DFT-r2SCAN run on Rh3NiV2 (110) surface (Cmmm), Ni termination above Rh finished: work function = 4.5 eV